First-principles data

We ran r²SCAN on TaCo<sub>4</sub>Zn [F-43m] and found that its states at Fermi level with spin-orbit coupling is 1.06 per eV per atom and its cohesive energy with spin-orbit coupling is 4.62 eV/atom.